DFT results

We ran r2SCAN+U on F4 Ni1 Sn1 [C2/c] and found that its E above hull is 80 meV per atom, its mass per unit volume is 4.45 g cm⁻³ and its formation energy with SOC is -2.278 eV/atom.

We ran r2SCAN+rVV10 on Br6 Cd1 I2 Tl6 [Fm-3m] and found that its Vzz(Tl) is 10.3 ×10²¹ V/m², its EFG asymmetry parameter η at the Tl site is 0.94, its Vzz(Cd) is 0.00 ×10²¹ V/m², its Vzz(I) is 0.00 ×10²¹ V/m², its Vzz(Br) is 8.43 ×10²¹ V/m² and its EFG asymmetry parameter η at the Br site is 0.00.

When Ga1 Si1 Te4 [I-4] is calculated with r2SCAN+rVV10, the mean atomic volume is 31.4 Å3/atom.

When Sb1 Sc1 Tb1 [P4/nmm] is calculated with r2SCAN+rVV10, the antimony 5p occupation number per atom is 3.8 and the DOS-weighted average of E − EF over occupied Sb 5p states is -3.21 eV.

We ran DFT-HSE06 on a neutral phosphorus antisite on the arsenic site (site 2 of 3) in Al2 As3 In4 P3 [R3] (24-atom cell) and found that its calculated widest band gap in the vicinity of the Fermi level is 1.424 eV and its calculated HOMO-LUMO energy gap ΔEHL is 1.424 eV.

When Cs2 Pb2 S3 [P21/c] is calculated with r2SCAN+rVV10, the cesium 5p occupation number per atom is 6.0, the band center ε_5p − E_VBM of occupied Cs states is -8.42 eV, the lead 6s occupation number per atom is 1.8, the band center ε_6s − E_VBM of occupied Pb states is -7.43 eV, the lead 6p occupation number per atom is 1.8 and the sulfur 3p occupation number per atom is 4.9.

When nitrogen on the carbon site in C1 Se1 Y2 [P63/mmc] (1 in 8) is calculated with r2SCAN+D3(BJ), the substitutional energy is -2.54 eV.

When the (0 1 0) face of La2 P4 Zn1 [P21] is calculated with DFT-r2SCAN, the specific surface energy is 0.79 J m-2.

We ran DFT-r2SCAN on B2 Bi2 O7 Zn1 [Pba2] and found that its maximum e33 over all directions is 0.63 C/m², its largest longitudinal piezoelectric modulus d is 4.6 pC/N, its largest shear piezoelectric modulus d is 7.3 pC/N, its absolute value of the hydrostatic piezoelectric modulus dh is 3.9 pC/N, its longitudinal g_max is 32.6 mV m/N and its maximum k_t² is 1.6 %.

When Ca1 P2 Ru2 [I4/mmm] is calculated with DFT-r2SCAN, the electronic density of states at the Fermi level N(EF) is 0.25 per eV per atom.

When C1 V3 [Immm] is calculated with DFT-r2SCAN, the heat of formation is -0.23 eV/atom.

When Cu1 Pt1 S4 [C2/c] is calculated with r2SCAN+rVV10, the Pugh ratio (K/G) is 1.59, the longitudinal sound velocity is 3.34 km s⁻¹, the speed of sound (transverse waves) is 1.95 km s⁻¹, the average elastic wave velocity vm is 2.16 km s⁻¹, the TD is 231 K and the minimum lattice thermal conductivity is 0.52 W m⁻¹ K⁻¹.

We ran DFT-r2SCAN on Pt1 Zn1 Zr1 [P-62m] and found that its shear modulus is 49.1 GPa, its Young modulus is 134 GPa, its negative ratio of transverse to axial strain is 0.36, its mass per unit volume is 11.2 g cm⁻³, its modulus of hydrostatic compression is 158 GPa and its universal anisotropy index A^U is 0.91.

When Br6 K5 Na1 [C2/m] is calculated with r2SCAN+rVV10, the E above hull is 11 meV per atom, the cohesion energy is 3.16 eV/atom and the mass per unit volume is 2.89 g cm⁻³.

We ran DFT-r2SCAN on Cs1 F6 Ir1 [R-3m] (+0.75% uniaxial strain along [0001]) and found that its average strain perpendicular to the loading direction is -0.072 %.

When Cl1 F2 In1 [P42/mnm] is calculated with DD-r2SCANH with spin-orbit coupling, the offset of the lowest direct gap above the band gap computed with DD-r²SCANH is 0.22 eV.